Computed values

1. orthorhombic CdTi$_2$N (Cmcm): PET-OMat-S (machine-learned potential) lowest zone-centre optic mode frequency (negative when imaginary) 44.03 cm⁻¹
2. rhombohedral Ga$_5$In$_2$P$_7$ (R3m): MACE-MPA-0+D3(BJ) (machine-learned potential) lowest zone-centre optic mode frequency (negative when imaginary) 35.26 cm⁻¹
3. rhombohedral SrBaPCl (R3m): DFT-r2SCAN lowest zone-centre optic mode frequency (negative when imaginary) 86.29 cm⁻¹, mean phonon thermal conductivity κ$_{ph}$ at a temperature of 300 K 1.677 W/m·K, phonon thermal conductivity perpendicular to the c-axis at room temperature 2.062 W/m·K, κ$_L$ along the c axis at room temperature 0.906 W/m·K, isotopically pure lattice thermal conductivity κ$_{pure}$ at room temperature, averaged over x, y and z 1.685 W/m·K
4. hexagonal ZrNa$_2$F$_6$ (P$\bar{6}$2m): DFT-PBEsol lowest zone-centre optic mode frequency (negative when imaginary) 53.67 cm⁻¹, ε$_∞$ (isotropic average) 2.436, mean long-wavelength refractive index 1.561, Δn (n$_e$ − n$_o$) 0.059
5. monoclinic ScSbO$_4$ (C2/m): DFT-PBEsol lowest zone-centre optic mode frequency (negative when imaginary) 99.93 cm⁻¹, ε$_∞$ (isotropic average) 4.007, mean long-wavelength refractive index 2.002
6. monoclinic MgAs$_2$S$_6$ (C2/m): MACE-MPA-0 (machine-learned potential) lowest zone-centre optic mode frequency (negative when imaginary) 52.53 cm⁻¹
7. orthorhombic ZnNiRuY$_2$ (Imm2), biaxially strained by -1% in the (001) plane: DFT-r2SCAN lowest zone-centre optic mode frequency (negative when imaginary) 91.30 cm⁻¹
8. LiSeO3F (C2/m): SevenNet-l3i5+D3(BJ) (machine-learned potential) lowest zone-centre optic mode frequency (negative when imaginary) 49.47 cm⁻¹
9. KLa2NbO6 (C2/m): DFT-HSE06 lowest zone-centre optic mode frequency (negative when imaginary) 91.59 cm⁻¹
10. TiMoGe (Pmm2): DFT-PBEsol lowest zone-centre optic mode frequency (negative when imaginary) 102.9 cm⁻¹
11. tetragonal CuZr$_4$Mg (P4/mmm): DFT-HSE06 lowest zone-centre optic mode frequency (negative when imaginary) 68.06 cm⁻¹
12. BeCdO2 (Pmn21): HISS+SOC lowest zone-centre optic mode frequency (negative when imaginary) 77.99 cm⁻¹
13. cubic PbSnCa$_6$NF (F$\bar{4}$3m): SevenNet-0 (machine-learned potential) lowest zone-centre optic mode frequency (negative when imaginary) 42.46 cm⁻¹
14. triclinic C$_6$H$_4$S$_4$ (P$\bar{1}$), external pressure of 2 GPa: rVV10 lowest zone-centre optic mode frequency (negative when imaginary) 34.00 cm⁻¹
15. tetragonal SnGaKS$_4$ (I$\bar{4}$): DFT-HSE06 lowest zone-centre optic mode frequency (negative when imaginary) 71.14 cm⁻¹
16. orthorhombic HfInF$_5$ (Imm2): DFT-PBEsol (remark: doubtful: the cell may not be fully relaxed) lowest zone-centre optic mode frequency (negative when imaginary) -25.53 cm⁻¹
17. monoclinic NbHfSe$_2$Te$_2$ (Cm): rVV10 lowest zone-centre optic mode frequency (negative when imaginary) 69.80 cm⁻¹
18. tetragonal CuMo$_2$Ti$_3$ (P4/mmm): DFT-PBEsol lowest zone-centre optic mode frequency (negative when imaginary) 75.27 cm⁻¹
19. orthorhombic Zn$_2$SrO$_3$ (Immm): rigid-ion Morse (force field) lowest zone-centre optic mode frequency (negative when imaginary) 99.01 cm⁻¹
20. RuCuZn2 (R-3m): PET-OMAD-S (machine-learned potential) lowest zone-centre optic mode frequency (negative when imaginary) 79.73 cm⁻¹
21. tetragonal InVHf$_2$ (P4/mmm): DFT-PBEsol lowest zone-centre optic mode frequency (negative when imaginary) 98.98 cm⁻¹
22. tetragonal RuNbZr (I4mm): DFT-HSE06 lowest zone-centre optic mode frequency (negative when imaginary) 159.5 cm⁻¹
23. trigonal Sn$_2$Ir$_2$Cd (P$\bar{3}$m1), biaxially strained by +2% in the (0001) plane: DFT-r2SCAN lowest zone-centre optic mode frequency (negative when imaginary) 66.40 cm⁻¹
24. cubic YLa$_3$O (Pm$\bar{3}$m), external pressure of 2 GPa: DFT (LDA) lowest zone-centre optic mode frequency (negative when imaginary) 91.02 cm⁻¹